## Pd3Cu2Au3 [Immm]
DFT-r2SCAN results
Bader volume averaged over Pd sites: 15.3 Å³
Bader volume averaged over Cu sites: 10.8 Å³
Bader volume averaged over Au sites: 17.5 Å³

## Ag2MoO4 [Cm]
DFT-r2SCAN results
Bader volume averaged over Ag sites: 18.6 Å³
Bader volume averaged over Mo sites: 9.8 Å³
Bader volume averaged over O sites: 13.2 Å³

## SrInGe [Pnma]
DFT-r2SCAN results
Bader volume averaged over Sr sites: 20.7 Å³
Bader volume averaged over In sites: 28.8 Å³
Bader volume averaged over Ge sites: 32.2 Å³

## RbGe2SbCl8 [P-1]
r²SCAN+rVV10 results
Bader volume averaged over Rb sites: 27.2 Å³
Bader volume averaged over Ge sites: 21.0 Å³
Bader volume averaged over Sb sites: 18.6 Å³
Bader volume averaged over Cl sites: 31.3 Å³

## Y2Pt4InGe3 [P-4m2]
DFT-r2SCAN results
Bader volume averaged over Y sites: 15.6 Å³
Bader volume averaged over Pt sites: 23.4 Å³
Bader volume averaged over In sites: 17.2 Å³
Bader volume averaged over Ge sites: 16.0 Å³

## TmPtGa [Pnma]
DFT-r2SCAN results
Bader volume averaged over Tm sites: 14.8 Å³
Bader volume averaged over Pt sites: 26.0 Å³
Bader volume averaged over Ga sites: 15.4 Å³

## CrPdP [P-62m]
DFT-r2SCAN results
Bader volume averaged over Cr sites: 10.8 Å³
Bader volume averaged over Pd sites: 15.8 Å³
Bader volume averaged over P sites: 16.0 Å³

## GeTaTe6 [C2/m]
r²SCAN+rVV10 results
Bader volume averaged over Ge sites: 18.3 Å³
Bader volume averaged over Ta sites: 15.1 Å³
Bader volume averaged over Te sites: 33.4 Å³

## SrSn2 [P6_3mc]
DFT-r2SCAN results
Bader volume averaged over Sr sites: 22.1 Å³
Bader volume averaged over Sn sites: 39.8 Å³

## InGeSe3 [P-31m]
r²SCAN+rVV10 results
Bader volume averaged over In sites: 17.3 Å³
Bader volume averaged over Ge sites: 16.3 Å³
Bader volume averaged over Se sites: 31.5 Å³

## Zr3Mn2In3 [P-62m]
DFT-r2SCAN results
Bader volume averaged over Zr sites: 16.7 Å³
Bader volume averaged over Mn sites: 18.7 Å³
Bader volume averaged over In sites: 25.1 Å³

## ordered Ca4Sb0.5As2.5 [I-4]
r²SCAN+rVV10 results
Bader volume averaged over Ca sites: 14.6 Å³
Bader volume averaged over Sb sites: 45.5 Å³
Bader volume averaged over As sites: 39.9 Å³